Calculations on PtCeRa₂O₆ (space group P6₃/mmc, hexagonal) with r2SCAN+U yield a net magnetic moment of 0.00 μB per formula unit. With r²SCAN, we obtain for CrFe5Ni6 (space group C2/m) a total magnetic moment of 14.91 μB per formula unit. With r²SCAN, we obtain for Cr₂GaKO₈ (space group C2/m, monoclinic) a total magnetic moment of 0.00 μB/formula unit. With r²SCAN, we obtain for MoV₈Hf₃ (space group R3m, rhombohedral) a total spin moment per formula unit of 3.32 μB. With r²SCAN, we obtain for Zr₂CBi (space group P6₃/mmc, hexagonal) a M_tot of 0.00 μB per formula unit. With B3LYP, we obtain for Pt7RhO15Cl (space group R3) a magnetic moment of 0.00 μB/formula unit. Calculations on BiLa₄Te₃ (space group Pm3̄m, cubic) with r²SCAN yield a magnetic moment per formula unit of 0.00 μB. With PBE+U, we obtain for RbZnVF6 (space group Imma) (remark: other calculations of this phase find no net moment) a magnetic moment of 2.00 μB per formula unit. Calculations on Hf₂CO (space group Fd3̄m, cubic) with r²SCAN yield a net moment of 0.00 μB/formula unit. With r²SCAN, we obtain for sphalerite (zinc(II) sulfide) a total magnetic moment per formula unit of 0.00 μB. With vdW-DF2, we obtain for RhLi₃O₄ (space group Cmmm, orthorhombic) (remark: not the ground state) a net moment of 1.86 μB/formula unit. Calculations on Zr₂SI₂ (space group R3̄m, rhombohedral) with r2SCAN+rVV10 yield a total spin moment of 0.00 μB/formula unit.